{"formula": "MgCd2ZnSe4", "sg": "R3m, #160", "xc": "PBEsol", "remark": "doubtful", "mean high-frequency relative permittivity": 6.978, "n_avg (long-wavelength limit, mean over directions)": 2.642}
{"formula": "Ba2Ag2S2Se", "sg": "C2/m, #12", "xc": "r2SCAN", "mean high-frequency relative permittivity": 6.036, "n_avg (long-wavelength limit, mean over directions)": 2.457}